According to HSE06+D3, PdSeS (P212121) has a conventional cell volume of 235.7 Å³ and a number of formula units Z of 4.
According to PET-OMat-S (machine-learned potential), rhombohedral Ge7Si5 (R3, #146) has a conventional cell volume (hexagonal axes) of 800.8 Å³, a number of formula units Z of 3 and a volume per atom of 22.24 Å³.
According to rev-vdW-DF2, trigonal TaMo3SeTe7 (P3m1, #156) has a conventional cell volume (Z = 1) of 300.4 Å³ and a volume per atom of 25.04 Å³.
According to DFT (r2SCAN), cubic TcMnAl2 (Fm-3m, #225) has a conventional cell volume of 221.0 Å³, a number of formula units Z of 4 and a volume per atom of 13.81 Å³.
According to SevenNet-l3i5 (machine-learned potential), hexagonal dipotassium disulfide (P-62m, #189) has a conventional cell volume (12 atoms) of 379.1 Å³.
At the SevenNet-0+D3(BJ) (machine-learned potential) level, monoclinic Ba2BiSbO6 shows a conventional cell volume (20 atoms) of 318.8 Å³ and a volume per atom of 15.94 Å³.
According to rev-vdW-DF2, trigonal VWIn (P3m1, #156) has a conventional cell volume (3 atoms) of 49.15 Å³.
According to r2SCAN+rVV10, GeOF2 (Pnma) has a conventional cell volume of 178.4 Å³ and a number of atoms in the cell of 16.